Compound  Space group  System  Method  Remark  Result
LaCoF5  #15  -  HSE06  -  electronic permittivity 2.19; refractive index 1.48; birefringence 0.024; reflectance below the gap 0.037; electronic polarisability 7.77 Å³ per formula unit
non-crystalline SiO2  -  calcium interstitial defect  HSE06  this method failed its lab check; a learned potential made the glass; HSE06 spreads holes too much in silica  standard deviation over sites of the transition level above valence band (+2/+1) 0.16 eV; standard deviation over sites of the transition level above valence band (+1/0) 0.55 eV; standard deviation over sites of the transition level above valence band (+2/0) 0.31 eV
Ba3Sc2O7  #139  -  r2SCAN  -  interband ε2 (3 eV) 0.03; interband ε2 (5 eV) 0.10
NdB4  P4/mbm  -  r2SCAN  without LO-TO splitting  highest zone-center phonon 1113 cm⁻¹
Sc5Rh6Au  #71  -  r2SCAN  -  wavelength (dip in reflectance) 410 nm; reflectance (dip in reflectance) 39 %
TiV(PO4)2  #1  -  r2SCAN+U  -  distance to the next valence band of its spin 0.61 eV; distance to the valence top of the other spin 0.21 eV
La2Cu3Ga  #25  -  r2SCAN  -  mean Bader charge (La) 1.43 e; mean Bader charge (Cu) -0.71 e; mean Bader charge (Ga) -0.72 e
IrPdIn2  P4/mmm  -  r2SCAN  -  field gradient Vzz (Pd) 3.45 ×10²¹ V/m²; field gradient's asymmetry (Pd) 0.00; quadrupole coupling size (Pd) 55.0 MHz; highest NQR line (Pd) 16.5 MHz; field gradient Vzz (In) -3.31 ×10²¹ V/m²; field gradient's asymmetry (In) 0.00
KBa4Sb3O  I4/mcm  -  HSE06 with spin–orbit coupling  -  undoped conductivity over relaxation time (900 K) 0.0014 ×10¹⁸ per Ω m s
Cu2ZnSiTe2Se2  C2  -  r2SCAN with spin–orbit coupling  The undoped crystal's own electrons and holes change the coefficient by 10 μV/K or more up to 10¹⁸ per cm³ at 600 K and up to 10¹⁹ at 900 K, and the second set's often at heavier doping and lower temperature too. Those values, of which some even have their sign reversed, hang on the gap, and on giving electrons and holes the same relaxation time. r2SCAN usually makes a gap too narrow. HSE06 gives these bands a gap of 1.24 eV  undoped carriers of each sign (600 K) 4.5e+16 per cm³; undoped carriers of each sign (900 K) 9.3e+17 per cm³
Pd2Au8InSn  #2  under biaxial strain of -0.75% in the (001) plane  r2SCAN  -  theoretical band gap 0.00 eV
Pd4Cu3Ge2  #12  -  r2SCAN  -  elastic constant (C46) -10.2 GPa
Y7Zr8RuN16  #2  -  r2SCAN  -  volume 12.9 Å³ per atom
K5CoO2S  #123  -  r2SCAN+rVV10  -  hole mass (in the ab plane) 17 m_e
Rb2KSbSe4  #121  -  r2SCAN+rVV10  -  volume 33.5 Å³ per atom
α-Li3BN2  -  -  r2SCAN  -  electron Frohlich coupling 2.70; electron polaron binding 163 meV; electron polaron mass 1.2 m_e; hole Frohlich coupling 4.81; hole polaron binding 298 meV; mean longitudinal polar phonon 58 meV
AgGaSe2  #31  -  r2SCAN+rVV10  -  absorption of a small sphere in water (400 to 700 nm) 8.2 μm²/μm³; absorption of a small sphere in water (700 to 1350 nm) 2.5 μm²/μm³
SbSe2  #12  -  r2SCAN and r2SCAN+rVV10  -  electronic permittivity 14.3; ionic permittivity 107; refractive index 3.78; birefringence 1.242; reflectance below the gap 0.339; electronic polarisability 16.0 Å³ per formula unit
Rb5CdF8  #82  -  HSE06  -  theoretical gap of one spin 7.14 eV
Ba2AuZnSn2  #187  -  r2SCAN  -  formation energy -0.71 eV per atom
KBaUCl6  #163  -  r2SCAN+U  -  distance to the next valence band of its spin 0.00 eV
AgTe2O6  #162  -  r2SCAN  -  field gradient Vzz (Ag) -1.70 ×10²¹ V/m²; field gradient's asymmetry (Ag) 0.00; field gradient Vzz (Te) 4.87 ×10²¹ V/m²; field gradient's asymmetry (Te) 0.00; field gradient Vzz (O) 12.9 ×10²¹ V/m²; field gradient's asymmetry (O) 0.74
In2GaTe4  I-42m  -  r2SCAN+rVV10  -  width of hyperbolic range 0.04 eV; mean interband ε2 from 800 to 2500 nm 1.5
NaMnAs  P4/nmm  at 600 K  r2SCAN  -  frequency below which heat is carried (50%) 61 cm-1; frequency below which heat is carried (90%) 149 cm-1